Simulation summary

Q: What does r2SCAN+U give for MnFeNb4O12 in P21?
A: The electric field gradient Vzz at Mn is 0.92 ×10²¹ V/m², the η of the EFG at Mn is 0.83, the absolute value of the nuclear quadrupole coupling constant of manganese is 7.33 MHz, the highest pure quadrupole resonance frequency of manganese is 1.99 MHz, the electric field gradient Vzz at Fe is 19.4 ×10²¹ V/m² and the η of the EFG at Fe is 0.21.

Task: estimate the r2SCAN+rVV10 result for C26H26N2O3S in P1.
Answer: electric field gradient Vzz at S 0.46 ×10²¹ V/m², η of the EFG at S 0.96, absolute value of the nuclear quadrupole coupling constant of sulfur 0.766 MHz and highest pure quadrupole resonance frequency of sulfur 0.438 MHz

Q: What does r2SCAN+rVV10 give for La4SnBiO in Cmcm?
A: The electric field gradient Vzz at O is -0.16 ×10²¹ V/m², the η of the EFG at O is 0.37, the absolute value of the nuclear quadrupole coupling constant of oxygen is 0.099 MHz and the highest pure quadrupole resonance frequency of oxygen is 0.029 MHz.

Task: estimate the r2SCAN+rVV10 result for C8H40N4O16P4 in P21/c.
Answer: electric field gradient Vzz at P -2.20 ×10²¹ V/m², η of the EFG at P 0.81, electric field gradient Vzz at N 2.83 ×10²¹ V/m², η of the EFG at N 0.94, absolute value of the nuclear quadrupole coupling constant of nitrogen 1.40 MHz and highest pure quadrupole resonance frequency of nitrogen 1.38 MHz

Task: estimate the r²SCAN result for Ti4InGeC2 in P-6m2.
Answer: electric field gradient Vzz at In -22.9 ×10²¹ V/m², η of the EFG at In 0.00, absolute value of the nuclear quadrupole coupling constant of indium 428 MHz, highest pure quadrupole resonance frequency of indium 71.4 MHz, electric field gradient Vzz at Ge -22.2 ×10²¹ V/m² and η of the EFG at Ge 0.00

Task: estimate the r²SCAN result for CaCo2Ga9 in P6/mmm.
Answer: electric field gradient Vzz at Ca -0.72 ×10²¹ V/m², η of the EFG at Ca 0.00, absolute value of the nuclear quadrupole coupling constant of calcium 0.711 MHz, highest pure quadrupole resonance frequency of calcium 0.152 MHz, electric field gradient Vzz at Co -1.92 ×10²¹ V/m² and η of the EFG at Co 0.00

Q: What does r²SCAN give for Sm3Co4Ge13 in Pm-3n?
A: The electric field gradient Vzz at Co is 2.70 ×10²¹ V/m², the η of the EFG at Co is 0.00, the absolute value of the nuclear quadrupole coupling constant of cobalt is 27.5 MHz and the highest pure quadrupole resonance frequency of cobalt is 5.89 MHz.

Task: estimate the r²SCAN result for Y3RuIn3Ge2 in P-62m.
Answer: electric field gradient Vzz at In -18.9 ×10²¹ V/m², η of the EFG at In 0.32, absolute value of the nuclear quadrupole coupling constant of indium 353 MHz, highest pure quadrupole resonance frequency of indium 58.4 MHz, electric field gradient Vzz at Ge -7.76 ×10²¹ V/m² and η of the EFG at Ge 0.00

Task: estimate the r2SCAN+U+rVV10 result for RbLiFe2Br8 in C2/m.
Answer: electric field gradient Vzz at Rb -3.72 ×10²¹ V/m², η of the EFG at Rb 0.70, absolute value of the nuclear quadrupole coupling constant of rubidium 12.0 MHz, highest pure quadrupole resonance frequency of rubidium 6.47 MHz, electric field gradient Vzz at Li 0.032 ×10²¹ V/m² and η of the EFG at Li 0.81

Q: What does r²SCAN give for TiNb3 in P4/mmm?
A: The electric field gradient Vzz at Ti is 0.66 ×10²¹ V/m², the η of the EFG at Ti is 0.15, the absolute value of the nuclear quadrupole coupling constant of titanium is 3.94 MHz and the highest pure quadrupole resonance frequency of titanium is 0.842 MHz.

Task: estimate the r²SCAN result for Sr2Pd9Al16 in Immm.
Answer: electric field gradient Vzz at Sr -3.45 ×10²¹ V/m², η of the EFG at Sr 0.17, absolute value of the nuclear quadrupole coupling constant of strontium 25.4 MHz and highest pure quadrupole resonance frequency of strontium 4.22 MHz

Task: estimate the r2SCAN+rVV10 result for KAgHgCl4 in P21/m.
Answer: electric field gradient Vzz at K -0.55 ×10²¹ V/m², η of the EFG at K 0.38, absolute value of the nuclear quadrupole coupling constant of potassium 0.795 MHz, highest pure quadrupole resonance frequency of potassium 0.407 MHz, electric field gradient Vzz at Ag -5.23 ×10²¹ V/m² and η of the EFG at Ag 0.46

Q: What does r²SCAN give for RbPbMoO5 in C2/c?
A: The electric field gradient Vzz at Mo is 2.37 ×10²¹ V/m², the η of the EFG at Mo is 0.01, the absolute value of the nuclear quadrupole coupling constant of molybdenum is 1.26 MHz and the highest pure quadrupole resonance frequency of molybdenum is 0.377 MHz.

Task: estimate the r²SCAN result for TaAgAu4 in P4/mmm.
Answer: electric field gradient Vzz at Ta 12.0 ×10²¹ V/m², η of the EFG at Ta 0.00, absolute value of the nuclear quadrupole coupling constant of tantalum 923 MHz, highest pure quadrupole resonance frequency of tantalum 198 MHz, electric field gradient Vzz at Ag -1.93 ×10²¹ V/m² and η of the EFG at Ag 0.00

Q: What does r2SCAN+U give for Mn3Fe2Ge3O12 in Ia-3d?
A: The electric field gradient Vzz at Mn is -2.57 ×10²¹ V/m², the η of the EFG at Mn is 0.38, the absolute value of the nuclear quadrupole coupling constant of manganese is 20.5 MHz, the highest pure quadrupole resonance frequency of manganese is 5.98 MHz, the electric field gradient Vzz at Fe is -0.02 ×10²¹ V/m² and the η of the EFG at Fe is 0.00.

Q: What does r²SCAN give for CaLaPdAu in Amm2?
A: The electric field gradient Vzz at Ca is -0.93 ×10²¹ V/m², the η of the EFG at Ca is 0.06, the absolute value of the nuclear quadrupole coupling constant of calcium is 0.921 MHz, the highest pure quadrupole resonance frequency of calcium is 0.197 MHz and the η of the EFG at La is 0.06.